Calculated properties

At the PET-OMat-S (machine-learned potential) level, ε1-copper germanide [Pmmn] shows a cell volume (8 atoms) of 101.8 Å³ and a volume per atom of 12.73 Å³.
According to r²SCAN+rVV10, Cs$_{2}$AuSbCl$_{6}$ [Fm$\bar{3}$m] has a unit-cell volume (40 atoms) of 1193 Å³.
According to r2SCAN, Zr3Pt4Sb4 [I-42m] has a unit cell volume of 510.4 Å³ and a number of atoms in the cell of 22.
According to PBEsol, Sr$_{2}$BiSbO$_{6}$ [R$\bar{3}$] has a unit cell volume (hexagonal axes, 30 atoms) of 442.9 Å³ and a volume per atom of 14.76 Å³.